First-principles data

| formula | symmetry | theory | ΔE_f per Li atom (RPA) [eV] |
|---|---|---|---|
| Li7GaSi2 | R-3m | derived from the RPA on formation and cohesion (on PBEsol's orbitals) | -0.41 |